Simulation summary

## YIn deposited on Ge(001)
r2SCAN results
interface energy: -0.45 J/m²

## YAu deposited on BAs(110)
r2SCAN results
interface energy: -1.19 J/m²

## Pt2Ga3 deposited on Ge(110)
r2SCAN results
interface energy: 0.79 J/m²

## Ta2B on GaN(0001)
r2SCAN results
interface energy: 0.93 J/m²

## IrSi deposited on AlGaN2(0001)
r2SCAN results
interface energy: 1.56 J/m²

## Y3Si5 deposited on InGaP2(001)
r2SCAN results
interface energy: -0.41 J/m²

## Zr3Si2 on GaSb(001)
r2SCAN results
interface energy: 0.21 J/m²

## Ag3Sn on ZnO(000-1)
r2SCAN results
interface energy: 0.92 J/m²

## NbB2 deposited on BAs(001)
r2SCAN results
interface energy: 1.99 J/m²

## TiAl3 deposited on 4H-SiC(0001)
r2SCAN results
interface energy: 1.56 J/m²

## HfAl3 on ZnSe(001)
r2SCAN results
interface energy: 0.72 J/m²

## Os deposited on 4H-SiC(0001)
r2SCAN results
interface energy: 1.97 J/m²

## TiSi deposited on Si(001), with Y segregated at the interface
r2SCAN results
interface energy: 1.22 J/m²

## Sr5Si3 on Si(110), with segregated In
r2SCAN results
interface energy: 0.29 J/m²

## CuAl on H-terminated diamond(110)
r2SCAN results
interface energy: 0.60 J/m²

## TiS deposited on Ge(001)
r2SCAN results
interface energy: 1.00 J/m²

## Ru2Si deposited on Si(110), with Zn segregated at the interface
r2SCAN results
interface energy: -0.17 J/m²

## Pt deposited on InP(001)
r2SCAN results
interface energy: -0.884 J/m²

## Sc3Si5 on 3C-SiC(001)
r2SCAN results
interface energy: 1.95 J/m²

## ZrRu deposited on AlGaN2(000-1)
r2SCAN results
interface energy: 0.72 J/m²

## HfSi on Si(111), with segregated Li
r2SCAN results
interface energy: 0.97 J/m²

## RuZn3 deposited on 3C-SiC(110)
r2SCAN results
interface energy: 2.19 J/m²

## OsO2 on Si(001)
r2SCAN results
interface energy: -3.41 J/m²

## NiGe on InAlP2(110)
r2SCAN results
interface energy: 1.08 J/m²

## PdCoO2 on Ge(110)
r2SCAN results
interface energy: -1.53 J/m²

## Tm on SiGe(001)
r2SCAN results
interface energy: -2.78 J/m²

## MnPt3 on O-terminated diamond(001)
r2SCAN results
interface energy: 0.78 J/m²

## ZrSi deposited on CdS(000-1)
r2SCAN results
interface energy: -0.47 J/m²

## YNi deposited on Si(110)
r2SCAN results
interface energy: -1.57 J/m²

## ErSb deposited on InAlP2(110)
r2SCAN results
interface energy: 0.36 J/m²

## Ti3AlC2 deposited on 4H-SiC(000-1)
r2SCAN results
interface energy: -1.77 J/m²

## Zr5Si3 on InP(001)
r2SCAN results
interface energy: -0.38 J/m²